anticotunnite lithium sulphide by PBEsol → unit cell volume (Z = 4) 168.4 Å³
Nb2AlMo (P4/mmm) by r2SCAN → unit cell volume 67.34 Å³, number of atoms in the cell 4
GeSi2 (I4_1/amd) by r2SCAN → unit cell volume (Z = 4) 250.5 Å³
BiRuO3 (R3c) by r2SCAN → unit cell volume (hexagonal axes) 364.2 Å³, number of formula units Z 6
LiErP4O12 (lithium erbium tetraphosphate) (C2/c) by r2SCAN → unit cell volume 871.9 Å³, number of atoms in the cell 72
MgPb4SSe4 (I4/m) by PET-MAD-S 1.6 (machine-learned potential) → unit cell volume 547.4 Å³, number of formula units Z 2
Nb3Ru (Immm) by r2SCAN → unit cell volume 134.2 Å³, number of formula units Z 2
DyV2Fe5Co5 (Imm2) by PBE → unit cell volume (26 atoms) 326.6 Å³
ordered Mg0.75Cd0.25Te (P-43m) by r2SCAN → unit cell volume (8 atoms) 272.6 Å³
CsKLiAlF6 (F-43m) by r2SCAN → unit cell volume (Z = 4) 552.0 Å³
SrWF6 (P312) by LDA → unit cell volume (Z = 1) 125.3 Å³
Zn4Al (P-3m1) by PBEsol → unit cell volume 72.45 Å³, number of atoms in the cell 5
ordered Hf0.5Ti0.5Te2 (Cmmm) by PBEsol → unit cell volume 349.7 Å³, number of atoms in the cell 12, volume per atom 29.14 Å³
BaNpO4 (Pbcm) by r2SCAN+rVV10 → unit cell volume (Z = 4) 376.8 Å³
Mg4Ti6O4N5 (Cmmm) by r2SCAN → unit cell volume (38 atoms) 376.6 Å³
TiC (titanium monocarbide) (P6_3/mmc) by GFN1-xTB (tight binding) → unit cell volume (4 atoms) 46.32 Å³
Nb2SiC (P6_3/mmc) by r2SCAN → unit cell volume 111.4 Å³, number of formula units Z 2
Mg2PSb3 (Cmc21) by MACE-MPA-0 (machine-learned potential) → unit cell volume 754.8 Å³, number of atoms in the cell 24, volume per atom 31.45 Å³
CuPt-ordered InGaP2 by r2SCAN → unit cell volume (hexagonal axes) 275.4 Å³, number of formula units Z 3
Na3WO3F3 (R3) by PET-OMat-S+D3(BJ) (machine-learned potential) → unit cell volume (hexagonal axes, 30 atoms) 406.1 Å³
C54 titanium digermanide (Fddd) by LDA → unit cell volume (Z = 8) 361.9 Å³
Rh2PdZn3 (P4/mmm) by PET-OMat-S (machine-learned potential) → unit cell volume 83.99 Å³, number of atoms in the cell 6
CaPdZnGa (R3m) by r2SCAN → unit cell volume (hexagonal axes, 12 atoms) 248.9 Å³
CaEr4Sn4Te11 (P-1) by r2SCAN → unit cell volume 682.0 Å³, number of atoms in the cell 20